DFT results

TaRuIrZn (F-43m) | r²SCAN | convex hull distance ΔE_hull 0.0 meV atom⁻¹ | E_coh per atom 6.30 eV/atom | DOS at the Fermi level 0.06 per eV per atom | bare Sommerfeld coefficient 0.60 mJ/(mol K²) | ρ 15.32 g cm⁻³ | heat of formation with spin-orbit effects included -0.593 eV/atom
Sc2Fe5AlB2 (P4/mbm) | r²SCAN | convex hull distance ΔE_hull 159 meV atom⁻¹ | E_coh per atom 4.97 eV/atom | DOS at the Fermi level 0.48 per eV per atom | bare Sommerfeld coefficient 11.2 mJ/(mol K²) | ρ 5.81 g cm⁻³
SrInF5 (C2/c) | r²SCAN | lattice vibrational entropy at 50 K 11.9 J/(mol K) | lattice vibrational entropy at 100 K 45.5 J/(mol K) | lattice vibrational entropy at 200 K 118.3 J/(mol K) | lattice vibrational entropy at 298 K 175.0 J/(mol K) | lattice vibrational entropy at 600 K 288.4 J/(mol K) | lattice vibrational entropy at 1000 K 375.2 J/(mol K)
Sc4SiTeSe2 (P2/m) | r²SCAN | convex hull distance ΔE_hull 39 meV atom⁻¹ | E_coh per atom 4.97 eV/atom | DOS at the Fermi level 0.42 per eV per atom | bare Sommerfeld coefficient 7.84 mJ/(mol K²) | ρ 4.70 g cm⁻³ | heat of formation with spin-orbit effects included -1.456 eV/atom
BaCr2S4 (Pmmn) | r²SCAN | heat capacity C_v at 50 K 31.5 J/(mol K) | heat capacity C_v at 100 K 83.3 J/(mol K) | heat capacity C_v at 200 K 139.3 J/(mol K) | heat capacity C_v at 298 K 156.8 J/(mol K) | heat capacity C_v at 600 K 170.1 J/(mol K) | heat capacity C_v at 1000 K 172.9 J/(mol K)
Ta6Nb3Au (P21/m) | r²SCAN | convex hull distance ΔE_hull 25 meV atom⁻¹ | E_coh per atom 7.09 eV/atom | DOS at the Fermi level 0.85 per eV per atom | bare Sommerfeld coefficient 20.1 mJ/(mol K²) | ρ 14.5 g cm⁻³ | heat of formation with spin-orbit effects included -0.054 eV/atom
Nb2O3F3 (R-3m) | r²SCAN | convex hull distance ΔE_hull 0.0 meV atom⁻¹ | E_coh per atom 6.14 eV/atom | DOS at the Fermi level 0.31 per eV per atom | bare Sommerfeld coefficient 5.92 mJ/(mol K²) | ρ 3.87 g cm⁻³
Ag3Au7Sn2 (P2/m) | r²SCAN | convex hull distance ΔE_hull 79 meV atom⁻¹ | E_coh per atom 3.27 eV/atom | DOS at the Fermi level 0.34 per eV per atom | bare Sommerfeld coefficient 9.5 mJ/(mol K²) | ρ 13.55 g cm⁻³ | heat of formation with spin-orbit effects included -0.007 eV/atom